Calculated properties

CoAg7 [Fm-3m] by PBEsol+DMFT (remark: not the ground state) → maximum long-time d-shell magnetic moment in the paramagnetic phase 1.892 Bohr magnetons, max. d-shell μ_inst 1.964 Bohr magnetons
monoclinic FeGa2Zr6N3 [C2/m, monoclinic] by HSEsol → average DOS within approximately ±0.4 eV of the Fermi level 0.308 states/eV per atom, spin polarization near the Fermi level 10.92 %, maximum local spin moment 2.974 Bohr magnetons
trigonal BiYTeO6 [P-31c, trigonal], conduction electrons by r2SCAN+SOC → thermopower S with 1e+18 carriers/cm³ at 300 K -456 uV/K, thermopower S with 1e+19 carriers/cm³ at 300 K -268 uV/K, thermopower S with 1e+20 carriers/cm³ at 300 K -146 uV/K, thermopower S with 1e+21 carriers/cm³ at 300 K -73 uV/K
monoclinic Ti3Mg2O8 [C2/m, monoclinic] by r2SCAN → electron effective mass at 6° from the c axis 1.2 m₀, electron effective mass along b 1.5 m₀, electron mass in a direction 6° away from the perpendicular to the b–c plane 6.0 m₀
GdClF2 [Cmcm] by r2SCAN+SOC → spin magnetization 1.24 T
tetragonal AlCuBr4 [P-42c, tetragonal] by r2SCAN+rVV10 → bulk modulus K 18 GPa
monoclinic Ni2IO6 [C2, monoclinic] by r2SCAN+U → modulus of elasticity in shear 71 GPa, Young's modulus E 183 GPa
orthorhombic GaMnY [Pnma, orthorhombic] by r2SCAN → average Bader volume of Y 16.8 Å³, average Bader volume of Mn 18.6 Å³, average Bader volume of Ga 26.2 Å³
orthorhombic InLaO3, Zr at the La position by r2SCAN with HSE06 band edges (remark: further charges may be stable) → trap level Et − Ev (+/−) 4.24 eV
Cd4MgZnSe5Te [Cm] by WC → computed energy band gap 0.6 eV
monoclinic PdCsP2O7 [C2, monoclinic] by HSE06 → magnitude of the largest Pd magnetic moment within atomic spheres 0.54 Bohr magnetons, magnitude of the largest O magnetic moment within atomic spheres 0.11 Bohr magnetons
Fe3Pt2Pd [P4/mmm] by PBEsol → lowest zone-center optical phonon frequency (negative if imaginary) 68.40 cm-1
monoclinic Au2CeK2Se4 [C2/m, monoclinic] by r2SCAN+rVV10 → effective hole mass parallel to b 0.36 m₀, hole mass mh at 23 degrees from [10−1] 8.1 m₀, hole mass mh at 13 degrees from [101] 15 m₀
monoclinic BiCaS2Br [C2/m, monoclinic] by WC → ΔEf -1.4 eV/atom
trigonal Al3GaN3P [P3m1, trigonal] by r2SCAN+rVV10 → lowest zone-center optical phonon frequency (negative if imaginary) 51.91 cm-1
orthorhombic PbSr2 [Pnma, orthorhombic], conduction electrons by r2SCAN+SOC (remark: The undoped crystal's own electrons and holes change the coefficient by 10 μV/K or more up to 10¹⁸ per cm³ at 600 K and up to 10¹⁹ at 900 K, and the second set's often at heavier doping and lower temperature too. Those values hang on the gap, and on giving electrons and holes the same relaxation time. r2SCAN usually makes a gap too narrow. HSE06 gives these bands a gap of 0.12 eV) → peak thermoelectric power factor per relaxation time at 600 K 26 ×10¹⁰ W/(m K² s), peak thermoelectric power factor per relaxation time at 900 K 43 ×10¹⁰ W/(m K² s)